CrPS4 (C2/m), for T = 300 K / r2SCAN+rVV10 / median speed (heat carriers along the best direction): 3.0 km/s / median lifetime (heat carriers along the best direction): 24 ps
RbPt(SO4)2 (P-1), for T = 600 K / DFT-r2SCAN / median speed (heat carriers along the best direction): 1.5 km/s / median lifetime (heat carriers along the best direction): 1.2 ps
beta1-K2UF6, for T = 300 K / r2SCAN+U / median speed (heat carriers along the worst direction): 1.6 km/s / median lifetime (heat carriers along the worst direction): 7.1 ps
Sr2MnGaTe5 (Cmc21), at 300 K / r2SCAN+rVV10 / median speed (heat carriers along the worst direction): 0.86 km/s / median lifetime (heat carriers along the worst direction): 13 ps
Ba4MgSi2N6 (Fddd), for T = 300 K / DFT-r2SCAN / median speed (heat carriers along the worst direction): 1.5 km/s / median lifetime (heat carriers along the worst direction): 4.8 ps
PtTe2F (C2/m), for T = 300 K / r2SCAN+rVV10 / median speed (heat carriers along the worst direction): 0.77 km/s / median lifetime (heat carriers along the worst direction): 13 ps
PdCrO4 (Cmmm), for T = 300 K / DFT-r2SCAN / median speed (heat carriers along the best direction): 3.6 km/s / median lifetime (heat carriers along the best direction): 9.3 ps
SrWN3 (C2/m), for T = 300 K / DFT-r2SCAN / median speed (heat carriers along the best direction): 2.2 km/s / median lifetime (heat carriers along the best direction): 12 ps
DyAsSe (Pnma), for T = 300 K / DFT-r2SCAN / median speed (heat carriers along the best direction): 1.6 km/s / median lifetime (heat carriers along the best direction): 9.7 ps
InGeS3 (P-31m), at 600 K / r2SCAN+rVV10 / median speed (heat carriers along the worst direction): 1.7 km/s / median lifetime (heat carriers along the worst direction): 21 ps